Simulation summary

Within r2SCAN, CsCm(SeO₄)₂ (P3̄, #147) is found to have a sizes of spin moments (with spin-orbit coupling, Cm) of 6.23 μB.
AgHg₅O₆ (P1̄, #2) was studied in r²SCAN+rVV10, where its sizes of spin moments (with spin-orbit coupling, Ag) equals 0.38 μB.
Within r²SCAN+U, VSb₃(PO₄)₄ (Pm, #6) is found to have a sizes of spin moments (with spin-orbit coupling, V) of 1.49 μB and a net spin moment (with spin-orbit coupling) of 2.00 μB per formula unit.
PaHSeI (R3m, #160) was studied in r²SCAN+rVV10, where its sizes of spin moments (with spin-orbit coupling, Pa) equals 0.69 μB and its net spin moment (with spin-orbit coupling) equals 0.94 μB per formula unit.
Within r²SCAN+U, Sr₄CmTi₅O₁₅ (C2/m, #12) is found to have a sizes of spin moments (with spin-orbit coupling, Cm) of 6.49 μB and a net spin moment (with spin-orbit coupling) of 5.87 μB per formula unit.
Tl₂RuCl₂F₄ (P1̄, #2) was studied in r2SCAN, where its sizes of spin moments (with spin-orbit coupling, Ru) equals 1.12 μB.
Within r2SCAN, Pd₇Pt₄Ag (P3̄m1, #164) is found to have a sizes of spin moments (with spin-orbit coupling, Pt) of 0.11 μB and a net spin moment (with spin-orbit coupling) of 1.29 μB per formula unit.
TlCu4F7 (Immm) was studied in r²SCAN+U, where its sizes of spin moments (with spin-orbit coupling, Cu) equals 0.41 μB and its net spin moment (with spin-orbit coupling) equals 1.99 μB per formula unit.
Within r2SCAN, CoIrGaAl (F-43m) is found to have a sizes of spin moments (with spin-orbit coupling, Co) of 1.07 μB.
YbAgS₂ (I4₁/amd, #141) was studied in r2SCAN, where its sizes of spin moments (with spin-orbit coupling, Yb) equals 0.43 μB and its net spin moment (with spin-orbit coupling) equals 0.53 μB per formula unit.
Within r2SCAN, HfCo4Rh (F-43m) is found to have a sizes of spin moments (with spin-orbit coupling, Hf) of 0.31 μB, a sizes of spin moments (with spin-orbit coupling, Co) of 1.87 μB, a sizes of spin moments (with spin-orbit coupling, Rh) of 0.73 μB and a net spin moment (with spin-orbit coupling) of 7.19 μB per formula unit.
YbBi2O4Cl (P4/mmm) was studied in r2SCAN, where its sizes of spin moments (with spin-orbit coupling, Yb) equals 0.84 μB.
TlGdSiS₄ (P2₁, #4) was studied in r²SCAN+rVV10, where its sizes of spin moments (with spin-orbit coupling, Gd) equals 6.95 μB.
RbOs₂O₆ β-pyrochlore was studied in r2SCAN, where its sizes of spin moments (with spin-orbit coupling, Os) equals 0.59 μB.
AgNpH₂Cl₈ (P1̄, #2) was studied in r²SCAN+rVV10, where its sizes of spin moments (with spin-orbit coupling, Np) equals 2.02 μB.
Within r²SCAN+rVV10, KBe2NpBr8 (R-3) is found to have a sizes of spin moments (with spin-orbit coupling, Np) of 3.64 μB and a net spin moment (with spin-orbit coupling) of 3.88 μB per formula unit.